r2SCAN+SOC run on Fe4MnSi2V (R-3m, No. 166) finished: mL(V) with spins along the c direction = 0.003 μB, V orbital moment for magnetization along the a axis = -0.002 μB